Simulation summary

Mg5SrAs4 in #164 by DFT-r2SCAN -> cell volume 230.7 Å³, number of formula units Z 1
Ag3Zr2 in #129 by DFT-PBEsol -> unit-cell volume 187.4 Å³, number of formula units Z 2, volume per atom 18.74 Å³
SnPdNi2 in #225 by DFT-r2SCAN -> volume of the unit cell 220.0 Å³, number of atoms in the cell 16, volume per atom 13.75 Å³
MgRb2GeBr6 in #4 by r2SCAN+rVV10 -> volume of the conventional unit cell 621.6 Å³, number of formula units Z 2
α-ferric oxide in #167 by DFT-r2SCAN -> unit cell volume (hexagonal axes) 298.2 Å³, number of formula units Z 6
ZnCdSe2 in #156 by PBE+D4 -> volume of the unit cell 102.6 Å³, number of formula units Z 1, volume per atom 25.64 Å³
RuMo in #187 by DFT-r2SCAN -> unit cell volume (2 atoms) 29.04 Å³
ThCl4 in I41/a by r2SCAN+rVV10 -> conventional cell volume 527.6 Å³, number of formula units Z 4
W8Ni in #139 by DFT-r2SCAN -> unit cell volume (Z = 2) 278.6 Å³
VInF6 in #225 by DFT-PBEsol -> unit-cell volume 512.7 Å³, number of formula units Z 4, volume per atom 16.02 Å³
Co6In2CN in Fm-3m by DFT-r2SCAN -> volume of the unit cell (Z = 4) 449.9 Å³
Ga3AuMg3 in #12 by DFT-r2SCAN -> unit-cell volume (Z = 4) 529.2 Å³
HfTiNbN3 in Imm2 by DFT-PBEsol -> unit-cell volume 125.3 Å³, number of formula units Z 2
tin(II) iodide (SnI2) in #12 by r2SCAN+rVV10 -> unit cell volume 690.3 Å³, number of atoms in the cell 18
TlNd3Te2 in Pnma by DFT-r2SCAN -> cell volume 777.4 Å³, number of formula units Z 4, volume per atom 32.39 Å³
La3Ag4Ga2 in C2/m by DFT-r2SCAN -> unit cell volume 437.9 Å³, number of atoms in the cell 18
SiSSe in #46 by HSE06+D3 -> unit-cell volume (12 atoms) 341.1 Å³
ReCrO3F3 in #1 by r2SCAN+U -> cell volume (8 atoms) 100.4 Å³
aluminum tantalate (AlTaO4) in #115 by DFT-PBEsol -> cell volume V (6 atoms) 58.56 Å³
PdCuAl4 in P4/mmm by DFT-r2SCAN -> unit-cell volume 98.58 Å³, number of formula units Z 1
AgNi5 in #123 by EAM (force field) -> unit cell volume 72.77 Å³, number of formula units Z 1
Mn3MgN in #221 by DFT-r2SCAN -> conventional cell volume 64.95 Å³, number of atoms in the cell 5
orthorhombic NiMnSi by DFT-r2SCAN -> conventional cell volume 143.8 Å³, number of atoms in the cell 12
FeCo5Au2N2 in I4/mmm by PET-OMat-S (machine-learned potential) -> volume of the unit cell (Z = 2) 226.8 Å³